r2SCAN50 run on orthorhombic As2K2Si (Ibam) finished: unit cell volume (Z = 4) = 581.6 Å³
r2SCAN+rVV10 run on cubic Ag3AuTe2 (I4132) finished: unit cell volume = 1114 Å³, number of formula units Z = 8
r2SCAN+U run on Rb2FeI3Br (P2) finished: cell volume V = 737.7 Å³, number of atoms in the cell = 14
PBEsol run on monoclinic GaN3SiSn (Cc) finished: volume of the conventional unit cell (Z = 4) = 305.0 Å³, volume per atom = 12.71 Å³
PET-OMAD-S (machine-learned potential) run on tetragonal TeTl (I4/mcm) finished: conventional cell volume (Z = 16) = 1003 Å³, volume per atom = 31.33 Å³
r2SCAN+D3(BJ) run on orthorhombic S3SeSn2 (Pmn21) finished: cell volume V = 287.2 Å³, number of atoms in the cell = 12, volume per atom = 23.93 Å³
r2SCAN run on orthorhombic CrMnP2 (Pmc21) finished: unit cell volume = 112.0 Å³, number of atoms in the cell = 8, volume per atom = 14.00 Å³
r2SCAN run on tetragonal Co2GaY3 (P4/mmm) finished: conventional cell volume (Z = 1) = 124.4 Å³